Calculated properties

- La$_{2}$Rh$_{3}$IrSi$_{4}$ [P$\bar{4}$m2]: r2SCAN Bader volume averaged over La sites 20.2 Å³, Bader volume averaged over Rh sites 18.8 Å³, Bader volume averaged over Ir sites 22.1 Å³, Bader volume averaged over Si sites 14.4 Å³
- CdIrAsO$_{6}$ [P$\bar{3}$1c]: r2SCAN Bader volume averaged over Cd sites 14.4 Å³, Bader volume averaged over Ir sites 11.6 Å³, Bader volume averaged over As sites 6.1 Å³, Bader volume averaged over O sites 12.2 Å³
- Sr$_{3}$Ag$_{2}$Fe$_{2}$O$_{5}$S$_{2}$ [I4/mmm]: r2SCAN Bader volume averaged over Ag sites 17.7 Å³, Bader volume averaged over Sr sites 16.5 Å³, Bader volume averaged over Fe sites 8.3 Å³, Bader volume averaged over O sites 13.2 Å³, Bader volume averaged over S sites 24.4 Å³
- Zr$_{4}$In$_{2}$BN [P$\bar{3}$m1]: r2SCAN Bader volume averaged over Zr sites 15.2 Å³, Bader volume averaged over In sites 29.5 Å³, Bader volume averaged over B sites 16.4 Å³, Bader volume averaged over N sites 13.2 Å³
- NaSrBiBr$_{6}$ [P$\bar{3}$1c]: r2SCAN+rVV10 Bader volume averaged over Na sites 10.1 Å³, Bader volume averaged over Sr sites 19.5 Å³, Bader volume averaged over Bi sites 21.9 Å³, Bader volume averaged over Br sites 42.0 Å³
- C$_{11}$H$_{8}$BrN$_{3}$O [P$\bar{1}$]: r2SCAN+rVV10 Bader volume averaged over C sites 9.3 Å³, Bader volume averaged over H sites 5.8 Å³, Bader volume averaged over O sites 18.5 Å³, Bader volume averaged over N sites 15.0 Å³, Bader volume averaged over Br sites 34.8 Å³
- C$_{15}$H$_{15}$Cl$_{2}$N$_{3}$O$_{4}$ [P$\bar{1}$]: r2SCAN+rVV10 Bader volume averaged over C sites 8.5 Å³, Bader volume averaged over H sites 6.4 Å³, Bader volume averaged over O sites 14.6 Å³, Bader volume averaged over N sites 14.5 Å³, Bader volume averaged over Cl sites 30.1 Å³
- K$_{2}$Y$_{2}$TeS$_{6}$ [C2/m]: r2SCAN+rVV10 Bader volume averaged over K sites 21.8 Å³, Bader volume averaged over Y sites 14.5 Å³, Bader volume averaged over Te sites 19.4 Å³, Bader volume averaged over S sites 33.5 Å³
- HfNi$_{6}$Al [P4/mmm]: r2SCAN Bader volume averaged over Hf sites 11.8 Å³, Bader volume averaged over Ni sites 12.8 Å³, Bader volume averaged over Al sites 5.2 Å³
- Rb$_{3}$ZnBr$_{5}$ [Pnma]: r2SCAN+rVV10 Bader volume averaged over Rb sites 28.7 Å³, Bader volume averaged over Zn sites 13.0 Å³, Bader volume averaged over Br sites 41.5 Å³
- BaCrC [P4/nmm]: r2SCAN+rVV10 Bader volume averaged over Ba sites 37.9 Å³, Bader volume averaged over Cr sites 10.3 Å³, Bader volume averaged over C sites 16.1 Å³
- SnSbSe$_{2}$Br [P2$_{1}$/m]: r2SCAN+rVV10 Bader volume averaged over Sn sites 26.4 Å³, Bader volume averaged over Sb sites 22.7 Å³, Bader volume averaged over Se sites 31.1 Å³, Bader volume averaged over Br sites 37.3 Å³
- C$_{6}$H$_{16}$N$_{6}$O$_{10}$Zn [C2/c]: r2SCAN+rVV10 Bader volume averaged over Zn sites 9.3 Å³, Bader volume averaged over C sites 4.8 Å³, Bader volume averaged over O sites 16.3 Å³, Bader volume averaged over N sites 16.8 Å³, Bader volume averaged over H sites 2.4 Å³
- Ac$_{2}$AgOsO$_{8}$ [P$\bar{1}$]: r2SCAN Bader volume averaged over Ag sites 18.2 Å³, Bader volume averaged over Ac sites 20.5 Å³, Bader volume averaged over Os sites 9.1 Å³, Bader volume averaged over O sites 12.8 Å³
- UCl3·7H2O [P-1]: r2SCAN+rVV10 Bader volume averaged over U sites 18.6 Å³, Bader volume averaged over O sites 16.9 Å³, Bader volume averaged over H sites 2.1 Å³, Bader volume averaged over Cl sites 31.8 Å³
- Ca$_{4}$Pt$_{7}$Ge$_{6}$ [Im$\bar{3}$m]: r2SCAN Bader volume averaged over Ca sites 12.0 Å³, Bader volume averaged over Pt sites 21.9 Å³, Bader volume averaged over Ge sites 17.3 Å³
- CoC$_{4}$O$_{4}$·4H$_{2}$O [C2/c]: r2SCAN+U+rVV10 Bader volume averaged over Co sites 9.2 Å³, Bader volume averaged over H sites 1.9 Å³, Bader volume averaged over C sites 7.2 Å³, Bader volume averaged over O sites 16.6 Å³
- HfMn6Ge6 [P6/mmm]: r2SCAN Bader volume averaged over Hf sites 14.0 Å³, Bader volume averaged over Mn sites 11.3 Å³, Bader volume averaged over Ge sites 16.8 Å³
- La$_{2}$Zn$_{3}$Ga$_{4}$Sn [P$\bar{4}$m2]: r2SCAN Bader volume averaged over La sites 23.5 Å³, Bader volume averaged over Zn sites 17.6 Å³, Bader volume averaged over Ga sites 20.3 Å³, Bader volume averaged over Sn sites 25.3 Å³
- MgHf$_{4}$InN$_{2}$ [P$\bar{6}$m2]: r2SCAN Bader volume averaged over Mg sites 8.3 Å³, Bader volume averaged over Hf sites 19.4 Å³, Bader volume averaged over In sites 25.6 Å³, Bader volume averaged over N sites 12.0 Å³
- CrP$_{4}$ [C2/c]: r2SCAN Bader volume averaged over Cr sites 10.2 Å³, Bader volume averaged over P sites 16.9 Å³
- larnite (Ca$_{2}$SiO$_{4}$): r2SCAN Bader volume averaged over Ca sites 11.7 Å³, Bader volume averaged over Si sites 2.8 Å³, Bader volume averaged over O sites 14.9 Å³
- Ag$_{2}$CdIBr$_{3}$ [P1]: r2SCAN+rVV10 Bader volume averaged over Ag sites 24.7 Å³, Bader volume averaged over Cd sites 21.5 Å³, Bader volume averaged over I sites 43.3 Å³, Bader volume averaged over Br sites 35.8 Å³
- Zn$_{2}$PdO$_{4}$ [P4$_{1}$22]: r2SCAN Bader volume averaged over Zn sites 9.7 Å³, Bader volume averaged over Pd sites 10.8 Å³, Bader volume averaged over O sites 11.6 Å³
- Ba$_{3}$B$_{2}$S$_{6}$ [C2/c]: r2SCAN+rVV10 Bader volume averaged over Ba sites 26.5 Å³, Bader volume averaged over B sites 4.7 Å³, Bader volume averaged over S sites 33.2 Å³
- Mg$_{2}$Ag$_{5}$In$_{2}$ [Amm2]: r2SCAN Bader volume averaged over Mg sites 6.7 Å³, Bader volume averaged over Ag sites 22.1 Å³, Bader volume averaged over In sites 22.5 Å³
- Ti$_{2}$(PO$_{4}$)$_{2}$(SO$_{4}$) [Cc]: r2SCAN Bader volume averaged over Ti sites 6.8 Å³, Bader volume averaged over P sites 2.8 Å³, Bader volume averaged over S sites 3.4 Å³, Bader volume averaged over O sites 15.9 Å³
- Na$_{3}$BeAlSi$_{2}$O$_{8}$ [P2$_{1}$2$_{1}$2]: r2SCAN Bader volume averaged over Na sites 8.5 Å³, Bader volume averaged over Be sites 1.4 Å³, Bader volume averaged over Al sites 3.5 Å³, Bader volume averaged over Si sites 2.8 Å³, Bader volume averaged over O sites 17.7 Å³
- C6H8O6 [P21]: r2SCAN+rVV10 Bader volume averaged over C sites 5.9 Å³, Bader volume averaged over H sites 4.0 Å³, Bader volume averaged over O sites 14.8 Å³
- HfIrGa [P$\bar{6}$2m]: r2SCAN Bader volume averaged over Hf sites 12.9 Å³, Bader volume averaged over Ir sites 22.7 Å³, Bader volume averaged over Ga sites 14.3 Å³
- YNi$_{4}$Zn$_{8}$ [I4/mmm]: r2SCAN Bader volume averaged over Y sites 14.8 Å³, Bader volume averaged over Ni sites 13.4 Å³, Bader volume averaged over Zn sites 13.8 Å³
- NiPdIrO$_{6}$ [P$\bar{3}$1c]: r2SCAN+U Bader volume averaged over Ni sites 9.1 Å³, Bader volume averaged over Pd sites 10.6 Å³, Bader volume averaged over Ir sites 10.6 Å³, Bader volume averaged over O sites 10.9 Å³